Calculated properties

Calculations on Ca<sub>2</sub>PdAu<sub>3</sub>Cd<sub>2</sub> (P3m1) with hybrid DFT (HSE06) yield a conventional cell volume of 176.3 Å³ and a number of formula units Z of 1. Calculations on ScGa3O3N2 (P63/mmc) with hybrid DFT (HSE06) yield a unit-cell volume of 202.5 Å³ and a number of formula units Z of 2. With DFT (PBEsol), we obtain for Sn2Cd3S3Se2 (R3m) a conventional cell volume (hexagonal axes) of 871.2 Å³, a number of formula units Z of 3 and a volume per atom of 29.04 Å³. Calculations on SrRuPb<sub>2</sub>O<sub>6</sub> (P2<sub>1</sub>/c) with SevenNet-l3i5 (machine-learned potential) yield a unit cell volume (Z = 2) of 308.2 Å³. With DFT (PBEsol), we obtain for Ni7PdAl4 (Pm) a cell volume (12 atoms) of 139.2 Å³ and a volume per atom of 11.60 Å³. With EAM (force field), we obtain for AuAg<sub>5</sub> (P-62m) a volume of the unit cell (Z = 1) of 102.2 Å³. With hybrid DFT (HSE06), we obtain for Zr<sub>2</sub>AuZn (Pmmm) a unit cell volume (Z = 1) of 76.17 Å³. With DFT (PBEsol), we obtain for RuNb<sub>4</sub>VN<sub>6</sub> (P3m1) a unit-cell volume of 120.4 Å³ and a number of atoms in the cell of 12. With DFT (PBE), we obtain for NiPd (R-3m) a unit cell volume (hexagonal axes, 6 atoms) of 80.16 Å³ and a volume per atom of 13.36 Å³. Calculations on TiVInC (P-6m2) with DFT (LDA) yield a unit cell volume of 108.3 Å³ and a number of atoms in the cell of 8. With DFT (PBEsol), we obtain for Sc<sub>5</sub>Al<sub>3</sub>N<sub>8</sub> (R-3m) a unit cell volume (hexagonal axes) of 484.1 Å³ and a number of formula units Z of 3. With DFT (PBE), we obtain for Na3Ta2NbO9 (P-3m1) a unit-cell volume of 188.9 Å³ and a number of formula units Z of 1. With r2SCAN+U+rVV10, we obtain for CuSiO<sub>3</sub> (Pmma) a cell volume V of 111.5 Å³ and a number of formula units Z of 2. With HSEsol, we obtain for Ca<sub>2</sub>PtCuAl<sub>4</sub> (Amm2) a cell volume (16 atoms) of 305.6 Å³. With DFT (PBEsol), we obtain for BaAuNiAs<sub>2</sub> (I-4m2) a unit cell volume of 208.2 Å³ and a number of atoms in the cell of 10. With DFT (r2SCAN), we obtain for MnZrF8 (Cmmm) a unit-cell volume of 244.6 Å³, a number of atoms in the cell of 20 and a volume per atom of 12.23 Å³.